First-principles data

B2 HfCo (space group Pm-3m) by WC (remark: not the ground state) -> volume of the conventional unit cell 30.66 Å³, number of formula units Z 1, volume per atom 15.33 Å³
V2O (space group P-3m1) by LDA -> unit-cell volume (3 atoms) 29.97 Å³
copper zinc silicon sulfide (Cu2ZnSiS4) (space group Pmn21) by vdW-DF-cx -> unit cell volume (Z = 2) 284.6 Å³
InAl5N6 (space group P31m) by r²SCAN -> unit-cell volume (Z = 1) 133.6 Å³, volume per atom 11.14 Å³
NbInF3 (space group Pm-3m) by LDA (remark: doubtful: a missing or small moment may come from starting with too little spin, or none) -> cell volume (Z = 1) 73.91 Å³
moschelite (HgI) (space group I4/mmm) by rev-vdW-DF2 -> volume of the conventional unit cell (8 atoms) 284.0 Å³
MgNi2 (space group Pnma) by r²SCAN -> unit-cell volume 147.9 Å³, number of formula units Z 4
BeCdSSe (space group Pmc21) by r²SCAN -> unit-cell volume 166.6 Å³, number of atoms in the cell 8
4H-silver (space group P63/mmc) by EAM (force field) -> cell volume (4 atoms) 68.41 Å³
LaRu3Si2 (space group P6/mmm) by r²SCAN -> unit-cell volume 100.0 Å³, number of atoms in the cell 6
HgTe (space group P3221) by PBE -> conventional cell volume (6 atoms) 198.4 Å³
AgInO3 (space group R3m) by PBEsol -> conventional cell volume (hexagonal axes, Z = 3) 192.6 Å³, volume per atom 12.84 Å³